DFT results

According to r²SCAN+D3(BJ)-ATM, Ta2S5 [Cmmm] has a unit cell volume (Z = 2) of 340.2 Å³.
At the vdW-DF-C09 level, Pd3B2 [#167] shows a unit cell volume (hexagonal axes, Z = 6) of 353.0 Å³ and a volume per atom of 11.77 Å³.
According to PET-OMat-S+D3(BJ) (machine-learned potential), B2PSb [#160] has a unit cell volume (hexagonal axes) of 174.7 Å³ and a number of formula units Z of 3.
According to r2SCAN meta-GGA, Cu7Ag [#225] has a unit cell volume (32 atoms) of 392.8 Å³ and a volume per atom of 12.27 Å³.